Simulation summary

| Compound | Space group | Case | Theory | Remark | Result |
|---|---|---|---|---|---|
| Bi₂Sb₂STe₅ | P2/m | +1.5% biaxial strain in the (001) plane | HSE06+D3 | - | length of lattice vector a 7.468 angstrom; lattice parameter b 4.317 angstrom; unit cell dimension c 10.33 angstrom; volumetric mass density 6.841 g/cc; nearest-neighbor distance averaged over all atoms 3.007 angstrom; shortest bond length from Bi to its first coordination sphere 3.036 angstrom |
| Zn₂Ga₂O₅ | R3m | - | r2SCAN meta-GGA | - | calculated energy gap 1.7 eV |
| Mn3Bi2Se2 | C2/m | - | r2SCAN meta-GGA | - | Mn 3d partial density of states at the Fermi level per eV per Mn atom 0.16; Bi 6s partial density of states at the Fermi level per eV per Bi atom 0.007; Bi 6p partial density of states at the Fermi level per eV per Bi atom 0.49; Se 4p partial density of states at the Fermi level per eV per Se atom 0.22 |
| LiAg₂₄Ca₇F₄₈ | P1 | - | HSE06 hybrid DFT | - | calculated energy gap 1.1 eV |
| Pb(XeF2)3(AsF6)2 | C2/m | - | r2SCAN+rVV10 | - | electron effective mass m* (in-plane) 1.0 m_e; DOS effective mass m_d* of the conduction band 1.8 m_e; N_c at room temperature 6.2e+19 cm^-3; energy difference between the first and second conduction bands 0.04 eV; hole eff. mass 2.9 m_e; effective hole mass in the layer plane 2.4 m_e |
| K₄Na₂SbBi | P6̄m2 | - | HSE06 hybrid DFT | - | calculated energy gap 0.6 eV |
| Sr₃LaFe₂Ta₂O₁₂ | P1 | - | r2SCAN+U | - | average Bader volume per Sr atom 15.8 Å3; average Bader volume per La atom 17.8 Å3; average Bader volume per Fe atom 8.2 Å3; average Bader volume per Ta atom 8.8 Å3; average Bader volume per O atom 13.0 Å3 |
| Sn₃GeO₈ | P3₂21 | - | HSE06 hybrid DFT | - | enthalpy of formation -1.4 eV atom⁻¹ |
| Cs₃K₂HgF₉ | P3̄m1 | - | r2SCAN meta-GGA | - | energy above the convex hull 18 meV/atom; energy of cohesion 3.16 eV atom⁻¹; volumetric mass density 4.36 g/cc; heat of formation with spin-orbit effects included -2.363 eV atom⁻¹ |
| La₂PdScO₆ | C2/m | - | r2SCAN meta-GGA | - | energy above the convex hull 66 meV/atom; energy of cohesion 6.25 eV atom⁻¹; volumetric mass density 6.57 g/cc |
| BaNiZnBr6 | P312 | - | DFT (PBEsol) | - | electron effective mass 2.64 m_e |
| aluminium orthovanadate(112) slab | I4̄ | top layer half a plane of O, then AlV, from the bulk band edges | HSE06 hybrid DFT | - | surface ionization potential (IP) 9.7 eV |
| BaYCuNiO₅ | P4mm | - | PBEsol+SOC | - | N(E) within ~0.2 eV of E_F 0.417 states/eV per atom |
| SrGa₂Br₈ | C2/m | - | r2SCAN+rVV10 | - | energy above the convex hull 35 meV/atom; energy of cohesion 3.12 eV atom⁻¹; volumetric mass density 3.88 g/cc |
| HgVSe₂ | P6₃/mmc | - | r2SCAN+rVV10 | - | absolute local spin moment on V including SOC 1.04 μB |
| β-Al₀.₂₅Ga₁.₇₅O₃–β-AlIn₀.₅Ga₀.₅O₃ heterointerface, coherently strained to (001)-oriented β-Ga₂O₃ | - | - | a dielectric-dependent hybrid + spin-orbit coupling | this method failed a lab check: barrier for holes | valence band offset of the first layer with respect to the second layer -0.064 eV |